DFT results

formula; symmetry; functional; remark; result
Li₄FeCr₃O₈; C2/m; r2SCAN+U; -; magnetic moment 0.00 μB/formula unit
MnFeCoNi; P4mm; GGA-PBEsol; -; total magnetic moment 3.57 μB/formula unit
Ba₂Nd₂Mg₂H; I4̄; r2SCAN+rVV10; "4f moments left out; the magnetic order is undecided"; net moment per formula unit 0.70 μB
GdCuAl4; Cmcm; r²SCAN; -; net moment per formula unit 0.00 μB